Calculated properties

Crystal & Symmetry & Method & Result \\
\hline
SnO$_2$ & P-3m1 & r2SCAN+rVV10 & net moment per formula unit 0.00 μB \\
GaCrF$_6$ & R32 & r2SCAN+U & total spin moment 0.00 μB/formula unit \\